DFT results

When S on O's site next to interstitial F in alpha-quartz SiO2 (space group P3221) is calculated with PBE0, the (0/+) level relative to the valence band maximum is 2.69 eV and the (−/0) level relative to the valence band maximum is 4.10 eV.

When interstitial H in LiGeBO4 (space group I-4) is calculated with HSE06, the (−/+) level relative to the valence band maximum is 4.80 eV and the (−/+) level's depth below the conduction band minimum is 1.99 eV.

When N on O's site in ZnGa2O4 (space group Imma) (site 8i at 0.24 0.25 1.0) is calculated with HSE06, the (−/0) level relative to the valence band maximum is 1.63 eV and the (−/0) level's depth below the conduction band minimum is 1.74 eV.

We ran r2SCAN with HSE06 band edges on a N-on-O substitution (N_O) in V2ZrCaO8 (space group #119) (Wyck. 8i, x/a = 0.2, y/b = 0, z/c = 0.66) (remark: further charges may be stable) and found that its (+/3+) level relative to the valence band maximum is 1.40 eV, its (+/3+) level's depth below the conduction band minimum is 2.58 eV, its (0/+) level relative to the valence band maximum is 1.50 eV, its (0/+) level's depth below the conduction band minimum is 2.48 eV, its (−/0) level relative to the valence band maximum is 1.94 eV and its (−/0) level's depth below the conduction band minimum is 2.04 eV.

When a Sn-on-Bi substitution (SnBi) in Bi3Ca5F (space group #140) (4a site at (0, 0, 0.25)) is calculated with HSE06, the (−/0) level relative to the valence band maximum is 0.00 eV and the (−/0) level's depth below the conduction band minimum is 0.42 eV.

We ran HSE06 on a Pt-on-Si substitution (PtSi) in beta-Si3N4 and found that its (0/+) level relative to the valence band maximum is 0.84 eV, its (0/+) level's depth below the conduction band minimum is 4.93 eV, its (−/0) level relative to the valence band maximum is 2.09 eV, its (−/0) level's depth below the conduction band minimum is 3.68 eV, its (2−/−) level relative to the valence band maximum is 3.27 eV and its (2−/−) level's depth below the conduction band minimum is 2.50 eV.

We ran HSE06 on an As vacancy (VAs) in Cd2Na3AsO6 (space group #12) and found that its (0/+) level relative to the valence band maximum is 0.76 eV, its (0/+) level's depth below the conduction band minimum is 2.21 eV, its (−/0) level relative to the valence band maximum is 1.31 eV, its (−/0) level's depth below the conduction band minimum is 1.65 eV, its (2−/−) level relative to the valence band maximum is 2.30 eV and its (2−/−) level's depth below the conduction band minimum is 0.67 eV.

When a Ge vacancy (VGe) in cubic In2Ge2O7 is calculated with HSE06, the (2−/0) level relative to the valence band maximum is 2.28 eV, the (2−/0) level's depth below the conduction band minimum is 0.81 eV, the (4−/2−) level relative to the valence band maximum is 2.91 eV and the (4−/2−) level's depth below the conduction band minimum is 0.18 eV.

When a N-on-O substitution (NO) in WO3 (space group #14) (Wyckoff 4e, x = 0.04, y = 0.54, z = 0.28) is calculated with HSE06, the (2+/3+) level relative to the valence band maximum is 1.72 eV and the (2+/3+) level's depth below the conduction band minimum is 1.35 eV.

When a S vacancy (VS) in La5O2NS4 (space group #12) (Wyck. 4i, x/a = 0.34, y/b = 0, z/c = 0.76) is calculated with HSE06 (remark: further charges may be stable), the (+/2+) level relative to the valence band maximum is 1.45 eV and the (+/2+) level's depth below the conduction band minimum is 0.82 eV.

When P on Si's site next to P on Si's site in HfSiO4 (space group I41/amd) is calculated with HSE06 (remark: some electrons of P_Si–P_Si(-4) may be the host's own; P_Si–P_Si(-4) may not be converged), the (4−/2−) level relative to the valence band maximum is 6.46 eV and the (4−/2−) level's depth below the conduction band minimum is 0.78 eV.

When interstitial H in RhSnS (space group P21/c) is calculated with r2SCAN with HSE06 band edges, the (0/+) level relative to the valence band maximum is 0.52 eV and the (0/+) level's depth below the conduction band minimum is 0.03 eV.